First-principles data

| crystal | symmetry | theory | result |
|---|---|---|---|
| NbTa$_{2}$Si$_{6}$ | No. 21 | r2SCAN | cell volume 260.2 Å³; number of formula units Z 2 |
| zinc-blende CdTe | No. 216 | PBE | unit-cell volume (8 atoms) 289.1 Å³ |